crystal & symmetry & system & theory & maximum local magnetic moment (PBEsol+U+V) [μ_B] \\
\hline
HgCuO2 & I4_1/a & element: Cu & PBEsol+U+V (U and V by linear response) & 0.68 \\